DFT results

- Li2Sc2Hf2N5 (space group P-3m1): r2SCAN net magnetic moment 0.00 μB/atom
- AgInO5As (space group No. 2): HSE06+D3 net magnetic moment 0.00 μB/atom
- SOF2 (space group Pmn21): r2SCAN+rVV10 net magnetic moment 0.00 μB/atom
- ZrPu2PaN4 (space group No. 10): r2SCAN net magnetic moment 0.00 μB/atom
- Ti6Mn5Fe (space group Immm): r2SCAN net magnetic moment 0.41 μB/atom
- PuCs4F10 (space group No. 12): r2SCAN+U net magnetic moment 0.27 μB/atom
- SrRuF6 (space group P-1): r2SCAN (remark: the magnetic order is undecided) net magnetic moment 0.00 μB/atom
- MnMg2F6 (space group No. 136): r2SCAN+U (remark: the magnetic order is undecided) net magnetic moment 0.56 μB/atom
- RhCa2N2 (space group No. 139): r2SCAN net magnetic moment 0.00 μB/atom
- GeTe2 (space group P3m1): r2SCAN+D4 net magnetic moment 0.00 μB/atom
- Pt6Fe2MnMg3 (space group No. 65): PBEsol+SOC (remark: not the ground state) net magnetic moment 0.94 μB/atom
- InAg2TlS4 (space group No. 82): r2SCANh net magnetic moment 0.00 μB/atom
- GaCuMn2 (space group No. 123): PBEsol+SOC net magnetic moment 1.38 μB/atom
- tetragonal dimanganese boride (space group No. 140): vdW-DF-cx (remark: in its own antiferromagnetic order) net magnetic moment 0.00 μB/atom
- CeLi2Cs3Br8 (space group No. 164): r2SCAN+U net magnetic moment 0.07 μB/atom
- La4Mn5Si4O22 (space group C2/m): r2SCAN+U net magnetic moment 0.00 μB/atom